Crystal	Space group	Functional	Remark	Result
C6H3OP	Pnma, orthorhombic	r²SCAN+rVV10	-	single-crystal elastic constant C11 33.1 GPa; single-crystal elastic constant C12 3.2 GPa; single-crystal elastic constant C13 5.3 GPa; single-crystal elastic constant C22 18.7 GPa; single-crystal elastic constant C23 8.8 GPa; single-crystal elastic constant C33 14.9 GPa
Ag2Au3Ga	C2/c, monoclinic	r2SCAN meta-GGA	-	single-crystal elastic constant C44 21.9 GPa; single-crystal elastic constant C55 40.0 GPa; single-crystal elastic constant C66 14.9 GPa; single-crystal elastic constant C15 -5.2 GPa; single-crystal elastic constant C25 23.2 GPa; single-crystal elastic constant C35 6.7 GPa
Ba3Hf2Se7	I4/mmm, tetragonal	r²SCAN+rVV10	-	single-crystal elastic constant C11 121 GPa; single-crystal elastic constant C12 27.4 GPa; single-crystal elastic constant C13 31.4 GPa; single-crystal elastic constant C33 106 GPa; single-crystal elastic constant C44 20.7 GPa; single-crystal elastic constant C66 26.7 GPa
In3SnS6	P21/m, monoclinic	r²SCAN+rVV10	elastically unstable	single-crystal elastic constant C11 87.0 GPa; single-crystal elastic constant C12 33.4 GPa; single-crystal elastic constant C13 39.9 GPa; single-crystal elastic constant C22 135 GPa; single-crystal elastic constant C23 39.8 GPa; single-crystal elastic constant C33 73.4 GPa
YMg6Ag4	P-6m2, hexagonal	r2SCAN meta-GGA	-	single-crystal elastic constant C11 75.7 GPa; single-crystal elastic constant C12 48.2 GPa; single-crystal elastic constant C13 52.7 GPa; single-crystal elastic constant C33 72.8 GPa; single-crystal elastic constant C44 30.0 GPa
Sr2PdAl	R3m, rhombohedral	r²SCAN+rVV10	-	single-crystal elastic constant C11 47.8 GPa; single-crystal elastic constant C12 30.7 GPa; single-crystal elastic constant C13 13.8 GPa; single-crystal elastic constant C33 25.2 GPa; single-crystal elastic constant C44 6.9 GPa; single-crystal elastic constant C14 2.6 GPa
Cu3TaTeSe3	R3m, rhombohedral	r2SCAN meta-GGA	-	single-crystal elastic constant C11 66.1 GPa; single-crystal elastic constant C12 18.7 GPa; single-crystal elastic constant C13 24.6 GPa; single-crystal elastic constant C33 69.0 GPa; single-crystal elastic constant C44 27.8 GPa; single-crystal elastic constant C14 2.6 GPa
As2Se3	P-1, triclinic	r²SCAN+rVV10	-	single-crystal elastic constant C44 6.6 GPa; single-crystal elastic constant C55 1.5 GPa; single-crystal elastic constant C66 14.5 GPa; single-crystal elastic constant C14 0.1 GPa; single-crystal elastic constant C15 -2.0 GPa; single-crystal elastic constant C16 -1.0 GPa
NiOF3	P-1	r²SCAN+U+rVV10	-	single-crystal elastic constant C44 19.9 GPa; single-crystal elastic constant C55 16.8 GPa; single-crystal elastic constant C66 16.1 GPa; single-crystal elastic constant C14 3.0 GPa; single-crystal elastic constant C15 3.2 GPa; single-crystal elastic constant C16 10.7 GPa
ScHf3Zr3N8	R-3m, rhombohedral	r2SCAN meta-GGA	-	single-crystal elastic constant C11 476 GPa; single-crystal elastic constant C12 123 GPa; single-crystal elastic constant C13 139 GPa; single-crystal elastic constant C33 457 GPa; single-crystal elastic constant C44 190 GPa; single-crystal elastic constant C14 -22.2 GPa
Cu4FeS4	I-42m, tetragonal	r2SCAN meta-GGA	-	single-crystal elastic constant C11 123 GPa; single-crystal elastic constant C12 64.5 GPa; single-crystal elastic constant C13 69.2 GPa; single-crystal elastic constant C33 117 GPa; single-crystal elastic constant C44 39.2 GPa; single-crystal elastic constant C66 48.0 GPa
MgPd4Zn5	P4/mmm, tetragonal	r2SCAN meta-GGA	elastically unstable	single-crystal elastic constant C11 134 GPa; single-crystal elastic constant C12 140 GPa; single-crystal elastic constant C13 97.7 GPa; single-crystal elastic constant C33 141 GPa; single-crystal elastic constant C44 77.8 GPa; single-crystal elastic constant C66 80.9 GPa
Sr2CuAgP2	P-6m2, hexagonal	r2SCAN meta-GGA	-	single-crystal elastic constant C11 149 GPa; single-crystal elastic constant C12 48.5 GPa; single-crystal elastic constant C13 31.2 GPa; single-crystal elastic constant C33 94.9 GPa; single-crystal elastic constant C44 38.3 GPa
Hf4FeP	P4/mcc, tetragonal	r2SCAN meta-GGA	-	single-crystal elastic constant C11 218 GPa; single-crystal elastic constant C12 115 GPa; single-crystal elastic constant C13 95.8 GPa; single-crystal elastic constant C33 194 GPa; single-crystal elastic constant C44 65.3 GPa; single-crystal elastic constant C66 48.2 GPa
TeSO4	Cc, monoclinic	r2SCAN meta-GGA	-	single-crystal elastic constant C44 20.7 GPa; single-crystal elastic constant C55 17.8 GPa; single-crystal elastic constant C66 28.3 GPa; single-crystal elastic constant C15 18.7 GPa; single-crystal elastic constant C25 -6.1 GPa; single-crystal elastic constant C35 -1.4 GPa
V2Te9	C2/c, monoclinic	r²SCAN+rVV10	-	single-crystal elastic constant C11 42.4 GPa; single-crystal elastic constant C12 10.0 GPa; single-crystal elastic constant C13 9.6 GPa; single-crystal elastic constant C22 26.4 GPa; single-crystal elastic constant C23 7.8 GPa; single-crystal elastic constant C33 46.2 GPa
Na5GeP3	P21/c, monoclinic	r2SCAN meta-GGA	-	single-crystal elastic constant C44 19.0 GPa; single-crystal elastic constant C55 18.9 GPa; single-crystal elastic constant C66 23.9 GPa; single-crystal elastic constant C15 2.2 GPa; single-crystal elastic constant C25 -1.2 GPa; single-crystal elastic constant C35 -7.2 GPa
Ag6V2O5(AsO4)2	C2/c, monoclinic	r2SCAN meta-GGA	-	single-crystal elastic constant C46 1.3 GPa
Sc4GaS2	Cmcm, orthorhombic	r2SCAN meta-GGA	-	single-crystal elastic constant C44 38.3 GPa; single-crystal elastic constant C55 54.1 GPa; single-crystal elastic constant C66 85.2 GPa
CuIrS4	P21/c, monoclinic	r2SCAN meta-GGA	-	single-crystal elastic constant C44 66.9 GPa; single-crystal elastic constant C55 54.2 GPa; single-crystal elastic constant C66 52.0 GPa; single-crystal elastic constant C15 15.1 GPa; single-crystal elastic constant C25 0.0 GPa; single-crystal elastic constant C35 -6.1 GPa
Sb2O2(CO3)	Cm, monoclinic	r²SCAN+rVV10	-	single-crystal elastic constant C46 11.9 GPa
KPb	I41/acd, tetragonal	r2SCAN meta-GGA	-	single-crystal elastic constant C11 20.7 GPa; single-crystal elastic constant C12 8.7 GPa; single-crystal elastic constant C13 8.0 GPa; single-crystal elastic constant C33 26.4 GPa; single-crystal elastic constant C44 9.0 GPa; single-crystal elastic constant C66 8.9 GPa
TmAgSe2	P212121, orthorhombic	r2SCAN meta-GGA	-	single-crystal elastic constant C44 29.5 GPa; single-crystal elastic constant C55 29.7 GPa; single-crystal elastic constant C66 23.5 GPa
Zr5Mn4Ni	P4/mmm	r2SCAN meta-GGA	-	single-crystal elastic constant C11 161 GPa; single-crystal elastic constant C12 45.8 GPa; single-crystal elastic constant C13 74.0 GPa; single-crystal elastic constant C33 118 GPa; single-crystal elastic constant C44 61.7 GPa; single-crystal elastic constant C66 42.4 GPa
Sr2BiSbO6	P21/c	r2SCAN meta-GGA	-	single-crystal elastic constant C44 64.7 GPa; single-crystal elastic constant C55 53.5 GPa; single-crystal elastic constant C66 72.0 GPa; single-crystal elastic constant C15 -0.6 GPa; single-crystal elastic constant C25 11.1 GPa; single-crystal elastic constant C35 -13.3 GPa
Mg2GaTaN4	Pmn21, orthorhombic	r2SCAN meta-GGA	-	single-crystal elastic constant C44 75.5 GPa; single-crystal elastic constant C55 76.1 GPa; single-crystal elastic constant C66 60.3 GPa
SrTiSiO5	C2/c, monoclinic	r2SCAN meta-GGA	-	single-crystal elastic constant C11 231 GPa; single-crystal elastic constant C12 74.8 GPa; single-crystal elastic constant C13 71.1 GPa; single-crystal elastic constant C22 326 GPa; single-crystal elastic constant C23 91.1 GPa; single-crystal elastic constant C33 259 GPa
Ba3Ga2Ge2	Immm	r2SCAN meta-GGA	-	single-crystal elastic constant C11 85.0 GPa; single-crystal elastic constant C12 15.2 GPa; single-crystal elastic constant C13 17.0 GPa; single-crystal elastic constant C22 71.6 GPa; single-crystal elastic constant C23 23.1 GPa; single-crystal elastic constant C33 62.7 GPa
Sb2S3	C2/m	r²SCAN+rVV10	-	single-crystal elastic constant C46 8.1 GPa
Ca2YNbO6	P21/c	r2SCAN meta-GGA	-	single-crystal elastic constant C11 245 GPa; single-crystal elastic constant C12 115 GPa; single-crystal elastic constant C13 85.5 GPa; single-crystal elastic constant C22 285 GPa; single-crystal elastic constant C23 84.1 GPa; single-crystal elastic constant C33 264 GPa
Sc3CrC3	Cmcm, orthorhombic	r2SCAN meta-GGA	-	single-crystal elastic constant C44 80.3 GPa; single-crystal elastic constant C55 64.0 GPa; single-crystal elastic constant C66 92.3 GPa
Sc4AsTe3	I4/mmm	r2SCAN meta-GGA	-	single-crystal elastic constant C11 173 GPa; single-crystal elastic constant C12 23.1 GPa; single-crystal elastic constant C13 27.7 GPa; single-crystal elastic constant C33 123 GPa; single-crystal elastic constant C44 25.8 GPa; single-crystal elastic constant C66 29.1 GPa